| compound | symmetry | method | result |
|---|---|---|---|
| SrCo$_{2}$GeAs | I4mm | r2SCAN meta-GGA | cell volume V (Z = 2) 178.1 Å³ |
| Na$_{3}$AuSe$_{2}$ | R-3c | r2SCAN meta-GGA | conventional cell volume (hexagonal axes, Z = 6) 928.3 Å³; volume per atom 25.79 Å³ |
| La$_{2}$ScAlO$_{6}$ | R-3 | DFT (PBEsol) | cell volume (hexagonal axes, 30 atoms) 357.1 Å³; volume per atom 11.90 Å³ |
| Ga$_{2}$InAl$_{2}$N$_{5}$ | Cm | DFT (PBEsol) | cell volume V 191.5 Å³; number of atoms in the cell 20 |